Compound, Symmetry, Functional, Result
BiRuTaO7, P21, r2SCAN+rVV10, cell volume (80 atoms) 1031 Å³; volume per atom 12.89 Å³
Zr3Al3C5, P6_3/mmc, SevenNet-0 (machine-learned potential), cell volume 271.8 Å³; number of atoms in the cell 22